Simulation summary

| formula | symmetry | method | result |
|---|---|---|---|
| In3BiSb4O12 | P1 | SevenNet-l3i5 (machine-learned potential) | cell volume (20 atoms) 383.1 Å³ |
| Ca$_2$CdIrO$_6$ | R$\bar{3}$, No. 148 | r²SCAN | unit cell volume (hexagonal axes) 386.1 Å³; number of formula units Z 3 |
| Ca$_3$La$_2$Ag$_3$VF$_{18}$ | Pm, No. 6 | PBE0 | unit cell volume (27 atoms) 383.1 Å³ |
| α-Cd$_3$P$_2$ | P4$_2$/nmc, No. 137 | GGA-PBE | conventional cell volume 978.0 Å³; number of formula units Z 8 |
| Er$_7$Tl | Fm$\bar{3}$m, No. 225 | r²SCAN | conventional cell volume (32 atoms) 942.1 Å³ |
| Ca$_3$PbSe$_4$ | Pm$\bar{3}$m, No. 221 | GGA-PBEsol | volume of the unit cell 210.0 Å³; number of formula units Z 1 |
| In2RuMoSe6 | P1 | r2SCAN+rVV10 | volume of the unit cell 1464 Å³; number of formula units Z 6 |
| ZnYScAl | F$\bar{4}$3m, No. 216 | OFR2 | unit cell volume 328.8 Å³; number of formula units Z 4; volume per atom 20.55 Å³ |